{"compound": "BeGeAsP", "space_group": "I212121, #24", "method": "DFT-r2SCAN", "Fröhlich-model mass m* of valence-band holes [m_e]": 0.37, "electron Fröhlich mass [m_e]": 0.37}